Calculated properties

## EuGe2 (Cmmm), 151Eu Mössbauer spectrum
DFT-r2SCAN results
europium isomer shift referenced to EuF3: -10.0 mm/s
electric quadrupole interaction parameter eQV_zz for europium: -6.04 mm/s
Eu-site Vzz: -4.81 ×10²¹ V/m²
europium electric field gradient (EFG) asymmetry parameter: 0.75